Calculated properties

Compound	Space group	Functional	Result
Ga2O3	R-3	r2SCAN meta-GGA	unit cell volume (hexagonal axes) 302.7 Å³; number of formula units Z 6
Be9(SeO5)(SeO4)8	P1	HSE06 hybrid DFT	unit cell volume (55 atoms) 737.0 Å³; volume per atom 13.40 Å³
PbBaGe2O6	P4/mmm	GGA-PBE	unit cell volume 125.4 Å³; number of formula units Z 1
CuPSe	Pmn2_1	GGA-PBEsol	unit cell volume 102.0 Å³; number of formula units Z 2; volume per atom 16.99 Å³
Na3As-type Na3Sb	-	rVV10	unit cell volume (Z = 2) 235.7 Å³
V2AgS4	P3m1	r2SCAN+rVV10	unit cell volume (7 atoms) 118.9 Å³
AlGaInBAs2N2	P1	PET-MAD-S 1.6 (machine-learned potential)	unit cell volume 124.3 Å³; number of atoms in the cell 8
AuTaWO6	C2221	r2SCAN+U	unit cell volume 491.4 Å³; number of formula units Z 4
ordered Ba0.5Ca0.5TiO3	Pmm2	GGA-PBEsol	unit cell volume 121.6 Å³; number of atoms in the cell 10
Zn3MgTe4	P3m1	SevenNet-l3i5+D3(BJ) (machine-learned potential)	unit cell volume 236.5 Å³; number of formula units Z 1
ordered Sn0.25Ge0.75	Cm	GGA-PBE	unit cell volume (24 atoms) 653.8 Å³; volume per atom 27.24 Å³
Sn4Ca23NaO32	Cmmm	r2SCANh	unit cell volume 1720 Å³; number of atoms in the cell 120
γ-P3N5	-	GGA-PBEsol	unit cell volume (Z = 2) 149.1 Å³; volume per atom 9.319 Å³
BaNaBO3	C2/m	r2SCAN+rVV10	unit cell volume (24 atoms) 318.2 Å³; volume per atom 13.26 Å³
VEuO4	I4_1/amd	vdW-DF-cx	unit cell volume (24 atoms) 334.8 Å³
K4Hf2O2F10	C2/m	r2SCAN0	unit cell volume 525.2 Å³; number of formula units Z 2; volume per atom 14.59 Å³